Co$_4$ScZr [#216]; PET-OMat-S (machine-learned potential); Voigt–Reuss–Hill shear modulus: 57.54 GPa; polycrystalline Young's modulus (Hill): 151.3 GPa; single-crystal elastic constant C11: 201.8 GPa; single-crystal elastic constant C12: 103.8 GPa; single-crystal elastic constant C44: 64.02 GPa; isotropic Poisson ratio (VRH): 0.315
Lu2Si2S7 [C2/m]; SevenNet-0 (machine-learned potential); Voigt–Reuss–Hill shear modulus: 22.12 GPa; polycrystalline Young's modulus (Hill): 58.41 GPa; isotropic Poisson ratio (VRH): 0.321; longitudinal wave speed c$_L$ in a polycrystal: 4.618 km/s; shear sound speed (polycrystalline): 2.374 km/s; Debye characteristic temperature from elastic data: 273.4 K
MgGaBi [F-43m]; DFT (LDA); Voigt–Reuss–Hill shear modulus: 10.03 GPa; polycrystalline Young's modulus (Hill): 27.98 GPa; single-crystal elastic constant C11: 79.02 GPa; single-crystal elastic constant C12: 27.33 GPa; single-crystal elastic constant C44: 4.65 GPa
Cr$_3$MnW$_2$ [#38]; MACE-MPA-0 (machine-learned potential); Voigt–Reuss–Hill shear modulus: 99.98 GPa; polycrystalline Young's modulus (Hill): 265.2 GPa; isotropic Poisson ratio (VRH): 0.326; longitudinal wave speed c$_L$ in a polycrystal: 5.670 km/s; shear sound speed (polycrystalline): 2.881 km/s; Debye characteristic temperature from elastic data: 405.8 K
C$_{16}$H$_4$I$_4$N$_4$ [#2]; rVV10; Voigt–Reuss–Hill shear modulus: 8.33 GPa; polycrystalline Young's modulus (Hill): 21.93 GPa; isotropic Poisson ratio (VRH): 0.317
C$_4$CaNi$_4$Sr$_3$ [#121]; PET-OMat-S (machine-learned potential); Voigt–Reuss–Hill shear modulus: 24.76 GPa; polycrystalline Young's modulus (Hill): 67.76 GPa; max. Γ phonon freq. (computed cell): 762.0 cm⁻¹; mixing energy relative to CaNiC and SrNiC in the P42/mmc structure: 6.673 meV/atom; isotropic Poisson ratio (VRH): 0.369; longitudinal wave speed c$_L$ in a polycrystal: 5.086 km/s
Lu$_2$MgO$_6$Ti [#14]; SevenNet-l3i5 (machine-learned potential); Voigt–Reuss–Hill shear modulus: 82.86 GPa; polycrystalline Young's modulus (Hill): 213.1 GPa; isotropic Poisson ratio (VRH): 0.286; longitudinal wave speed c$_L$ in a polycrystal: 5.980 km/s; shear sound speed (polycrystalline): 3.273 km/s; Debye characteristic temperature from elastic data: 486.8 K
Ag$_2$Co$_3$Cu$_3$ [#156]; EAM (force field); Voigt–Reuss–Hill shear modulus: 36.74 GPa; polycrystalline Young's modulus (Hill): 100.5 GPa; single-crystal elastic constant C11: 177.4 GPa; single-crystal elastic constant C12: 112.7 GPa; single-crystal elastic constant C13: 85.81 GPa; single-crystal elastic constant C33: 219.7 GPa
HfTa4CN3 [Cm]; PET-OMAD-S (machine-learned potential); Voigt–Reuss–Hill shear modulus: 134.1 GPa; polycrystalline Young's modulus (Hill): 347.2 GPa; max. Γ phonon freq. (computed cell): 685.8 cm⁻¹; mixing energy relative to HfTa$_4$N$_4$ and HfTa$_4$C$_4$ in the I4/m structure: 11.66 meV/atom; isotropic Poisson ratio (VRH): 0.294; longitudinal wave speed c$_L$ in a polycrystal: 5.518 km/s
Ca$_4$Ga$_3$LiN$_6$ [#229]; SevenNet-0 (machine-learned potential); Voigt–Reuss–Hill shear modulus: 15.25 GPa; polycrystalline Young's modulus (Hill): 41.09 GPa; single-crystal elastic constant C11: 89.86 GPa; single-crystal elastic constant C12: 22.25 GPa; single-crystal elastic constant C44: 8.36 GPa; isotropic Poisson ratio (VRH): 0.347
Cu$_2$GeMgSeTe$_3$ [#8]; PET-OMat-S (machine-learned potential); Voigt–Reuss–Hill shear modulus: 19.25 GPa; polycrystalline Young's modulus (Hill): 50.87 GPa; isotropic Poisson ratio (VRH): 0.321; longitudinal wave speed c$_L$ in a polycrystal: 3.763 km/s; shear sound speed (polycrystalline): 1.931 km/s; Debye characteristic temperature from elastic data: 213.1 K
CF$_2$Sc$_2$ [#166]; PET-MAD-S 1.6+D3(BJ) (machine-learned potential); Voigt–Reuss–Hill shear modulus: 38.30 GPa; polycrystalline Young's modulus (Hill): 96.59 GPa; single-crystal elastic constant C11: 248.3 GPa; single-crystal elastic constant C12: 49.97 GPa; single-crystal elastic constant C13: 18.54 GPa; single-crystal elastic constant C33: 65.23 GPa
HgSSn [#31]; DFT-r2SCAN; Voigt–Reuss–Hill shear modulus: 5.42 GPa; polycrystalline Young's modulus (Hill): 14.61 GPa; isotropic Poisson ratio (VRH): 0.348; longitudinal wave speed c$_L$ in a polycrystal: 1.867 km/s; shear sound speed (polycrystalline): 0.901 km/s
Ca$_4$PoTe$_3$ [#221]; PET-MAD-S 1.6 (machine-learned potential); Voigt–Reuss–Hill shear modulus: 26.05 GPa; polycrystalline Young's modulus (Hill): 64.18 GPa; max. Γ phonon freq. (computed cell): 166.2 cm⁻¹; mixing energy relative to CaPo and CaTe in the Fm$\bar{3}$m structure: 3.055 meV/atom; isotropic Poisson ratio (VRH): 0.232; longitudinal wave speed c$_L$ in a polycrystal: 3.975 km/s
AlB2N3 [Imm2]; DFT-PBEsol; Voigt–Reuss–Hill shear modulus: 216.7 GPa; polycrystalline Young's modulus (Hill): 524.5 GPa; isotropic Poisson ratio (VRH): 0.210; empirically estimated Vickers hardness: 32.71 GPa; longitudinal wave speed c$_L$ in a polycrystal: 13.06 km/s
AsB$_4$N$_2$P [#8]; DFT-PBEsol; Voigt–Reuss–Hill shear modulus: 152.7 GPa; polycrystalline Young's modulus (Hill): 367.1 GPa; isotropic Poisson ratio (VRH): 0.202; empirically estimated Vickers hardness: 23.05 GPa; longitudinal wave speed c$_L$ in a polycrystal: 10.10 km/s; shear sound speed (polycrystalline): 6.169 km/s